1. Pr2Co15Ga2 in No. 166: r²SCAN energy above hull 119 meV/atom, states at Fermi level 0.66 per eV per atom, unenhanced Sommerfeld coefficient 29.4 mJ/(mol K²), density 8.57 g/cm³, net moment without 4f moments 23.90 μB per formula unit
2. La2Ru3B5 in C2: r²SCAN energy above hull 42 meV/atom, cohesive energy 6.33 eV/atom, states at Fermi level 0.45 per eV per atom, unenhanced Sommerfeld coefficient 10.6 mJ/(mol K²), density 7.30 g/cm³
3. ZrCuZnSn in No. 47: r²SCAN energy above hull 62 meV/atom, cohesive energy 3.88 eV/atom, states at Fermi level 0.33 per eV per atom, unenhanced Sommerfeld coefficient 3.12 mJ/(mol K²), density 8.02 g/cm³, formation energy with spin-orbit coupling -0.296 eV/atom
4. La2Rh3Si5 in No. 72: r²SCAN energy above hull 0.0 meV/atom, cohesive energy 5.75 eV/atom, states at Fermi level 0.49 per eV per atom, unenhanced Sommerfeld coefficient 11.5 mJ/(mol K²), density 6.90 g/cm³
5. NiGa2Al6 in No. 189: r²SCAN energy above hull 34 meV/atom, cohesive energy 3.70 eV/atom, states at Fermi level 0.19 per eV per atom, unenhanced Sommerfeld coefficient 3.96 mJ/(mol K²), density 4.20 g/cm³
6. Sc2PtAu in No. 225: r²SCAN energy above hull 18 meV/atom, cohesive energy 5.36 eV/atom, states at Fermi level 0.61 per eV per atom, unenhanced Sommerfeld coefficient 5.72 mJ/(mol K²), density 10.81 g/cm³, formation energy with spin-orbit coupling -1.079 eV/atom
7. Zr4VNi4P4 in No. 87: r²SCAN energy above hull 69 meV/atom, cohesive energy 5.68 eV/atom, states at Fermi level 0.66 per eV per atom, unenhanced Sommerfeld coefficient 20.3 mJ/(mol K²), density 6.98 g/cm³
8. GdCu2Zn3 in No. 191: r²SCAN energy above hull 0.0 meV/atom, cohesive energy 3.02 eV/atom, states at Fermi level 0.46 per eV per atom, unenhanced Sommerfeld coefficient 6.54 mJ/(mol K²), density 8.41 g/cm³